intermetallic FeRhCu (space group P4/nmm) | r2SCAN | ε2 at 3 eV excluding the intraband (Drude) term 16 | ε2 at 5 eV excluding the intraband (Drude) term 6.4